Calculated properties

## barium zinc fluoride (Cmc21, orthorhombic)
HSE06 results
HSE06 bulk modulus: 61 GPa
shear modulus (HSE06): 26 GPa
HSE06 Young's modulus: 67 GPa